Computed values

compound & space group & method & result \\
\hline
Pd5AuAl3 & #193 & r2SCAN meta-GGA & Pd 4d contribution to N(EF) in states per eV per Pd atom 0.22; Au 5d contribution to N(EF) in states per eV per Au atom 0.12; Al 3p contribution to N(EF) in states per eV per Al atom 0.37 \\
Ba2Cu3AuSb4 & #115 & r2SCAN meta-GGA & imaginary part of the interband dielectric function at 3 eV 13; imaginary part of the interband dielectric function at 5 eV 7.4 \\
stannous selenide & #42 & r²SCAN+rVV10 & volume-specific absorption cross-section σ_abs/V of a small sphere in H₂O (400–700 nm) 7.0 μm²/μm³; volume-specific absorption cross-section σ_abs/V of a small sphere in H₂O (700–1350 nm) 1.8 μm²/μm³ \\
TlCu2SnF8 & #2 & r²SCAN+U & thallium 6s occupation number per atom 1.9; Tl 6s-band center vs. EF (occupied states) -4.35 eV; thallium 6p occupation number per atom 0.4; Tl 6p-band center vs. EF (occupied states) -5.28 eV; copper 3d occupation number per atom 9.5; Cu 3d-band center vs. EF (occupied states) -3.13 eV \\